Calculated properties

Crystal & Symmetry & Theory & Computed band gap [eV] \\
\hline
tetragonal Hg$_{2}$SnSiBi$_{4}$ & I$\bar{4}$ & WC & 0.00 \\
tetragonal RuCoSc$_{6}$ & I4/mmm & DFT (r2SCAN) & 0.00 \\